Computed values

Formula; Space group; Functional; Result
orthorhombic Rh2MoB4; Immm; r2SCAN; "Mo 4d orbital occupancy per atom 5.1; occupied Mo 4d band centre relative to EF -4.40 eV; Rh 4d orbital occupancy per atom 8.0; occupied Rh 4d band centre relative to EF -3.93 eV; B 2p orbital occupancy per atom 2.5; occupied B 2p band centre relative to EF -6.31 eV"
La4Cu3MoO12; P21/m; r²SCAN+U; "La 5d orbital occupancy per atom 1.1; VBM-referenced center of mass of the occupied La 5d partial DOS -2.62 eV; La 4f orbital occupancy per atom 0.2; VBM-referenced center of mass of the occupied La 4f partial DOS -1.41 eV; Cu 3d orbital occupancy per atom 9.2; VBM-referenced center of mass of the occupied Cu 3d partial DOS -3.30 eV"
BaSr2Fe2O6; I4/mmm; r²SCAN+U; "Ba 5p orbital occupancy per atom 5.9; VBM-referenced center of mass of the occupied Ba 5p partial DOS -10.85 eV; Fe 3d orbital occupancy per atom 5.8; VBM-referenced center of mass of the occupied Fe 3d partial DOS -5.22 eV; O 2p orbital occupancy per atom 5.3; VBM-referenced center of mass of the occupied O 2p partial DOS -2.10 eV"
trigonal Mg2BaCl6; P-31m; r²SCAN+rVV10; "Ba 5p orbital occupancy per atom 6.0; VBM-referenced center of mass of the occupied Ba 5p partial DOS -10.38 eV; Cl 3p orbital occupancy per atom 5.8; VBM-referenced center of mass of the occupied Cl 3p partial DOS -1.12 eV"
orthorhombic CH4N3Rb; Pnma; r²SCAN+rVV10; "H 1s orbital occupancy per atom 0.5; VBM-referenced center of mass of the occupied H 1s partial DOS -7.53 eV"
monoclinic Sn2PtY2; C2/m; r2SCAN; "Sn 5p orbital occupancy per atom 3.0; occupied Sn 5p band centre relative to EF -2.97 eV"
triclinic C20H14F4O4; P-1; r²SCAN+rVV10; "F 2p orbital occupancy per atom 5.3; VBM-referenced center of mass of the occupied F 2p partial DOS -5.73 eV"
rhombohedral ZnK2GeF6; R-3; r2SCAN; "Ge 4p orbital occupancy per atom 0.8; VBM-referenced center of mass of the occupied Ge 4p partial DOS -5.37 eV; F 2p orbital occupancy per atom 5.7; VBM-referenced center of mass of the occupied F 2p partial DOS -4.26 eV"
orthorhombic Ru2Ba3O7; Cmmm; r²SCAN+rVV10; "Ba 5p orbital occupancy per atom 5.9; occupied Ba 5p band centre relative to EF -12.59 eV; Ru 4d orbital occupancy per atom 5.9; occupied Ru 4d band centre relative to EF -4.10 eV; O 2p orbital occupancy per atom 5.0; occupied O 2p band centre relative to EF -4.09 eV"
orthorhombic Co4Hf3P4; Immm; r2SCAN; "Hf 5d orbital occupancy per atom 3.3; occupied Hf 5d band centre relative to EF -3.90 eV; Co 3d orbital occupancy per atom 8.0; occupied Co 3d band centre relative to EF -2.30 eV; P 3p orbital occupancy per atom 3.7; occupied P 3p band centre relative to EF -5.56 eV"
orthorhombic Pd5BaAs3; Cmcm; r2SCAN; "Ba 5p orbital occupancy per atom 6.0; occupied Ba 5p band centre relative to EF -13.88 eV; Pd 4d orbital occupancy per atom 9.3; occupied Pd 4d band centre relative to EF -3.30 eV; As 4s orbital occupancy per atom 1.7; occupied As 4s band centre relative to EF -11.69 eV"
orthorhombic Rh5SrAs2; Immm; r2SCAN; "Rh 4d orbital occupancy per atom 8.3; occupied Rh 4d band centre relative to EF -2.35 eV; As 4s orbital occupancy per atom 1.6; occupied As 4s band centre relative to EF -12.31 eV; As 4p orbital occupancy per atom 3.4; occupied As 4p band centre relative to EF -4.93 eV"